Computed values

TiNb3C4 in Cmmm
functional: r2SCAN
remark: metallic, and in good metals electrons carry most of the heat
electronic thermal conductivity by Wiedemann Franz at 300 K: 32 W/(m K)
bulk over shear modulus: 1.42
longitudinal sound speed: 9.08 km/s
transverse sound speed: 5.47 km/s
mean sound speed: 6.05 km/s
Debye temperature: 811 K
minimum lattice thermal conductivity: 2.3 W/(m K)

TiPt₆In in P4/mmm
functional: r2SCAN
remark: metallic, and in good metals electrons carry most of the heat
electronic thermal conductivity by Wiedemann Franz at 300 K: 27 W/(m K)
bulk over shear modulus: 2.72
longitudinal sound speed: 4.44 km/s
transverse sound speed: 2.20 km/s
mean sound speed: 2.47 km/s
Debye temperature: 295 K
minimum lattice thermal conductivity: 0.79 W/(m K)

Y2FeRu3 in R-3m
functional: r2SCAN
remark: metallic, and in good metals electrons carry most of the heat
electronic thermal conductivity by Wiedemann Franz at 300 K (PBEsol): 16 W/(m K)
bulk over shear modulus: 3.96
longitudinal sound speed: 4.89 km/s
transverse sound speed: 2.13 km/s
mean sound speed: 2.40 km/s
Debye temperature: 276 K
minimum lattice thermal conductivity: 0.76 W/(m K)

ScTaB4 in P6/mmm
functional: r2SCAN
remark: metallic, and in good metals electrons carry most of the heat
electronic thermal conductivity by Wiedemann Franz at 300 K: 98 W/(m K)
bulk over shear modulus: 1.01
longitudinal sound speed: 8.62 km/s
transverse sound speed: 5.63 km/s
mean sound speed: 6.17 km/s
Debye temperature: 870 K
minimum lattice thermal conductivity: 2.5 W/(m K)